DFT results

Task: estimate the r2SCAN+U+rVV10 result for MnBC₅O₅Cl₂ in No. 43.
Answer: Pugh's ratio B/G 2.77, P-wave velocity V_P 2.82 km/s, transverse elastic wave velocity v_t 1.39 km/s, average sound speed v_avg 1.56 km/s, Θ_D 184 K and amorphous limit of the lattice thermal conductivity 0.49 W/m·K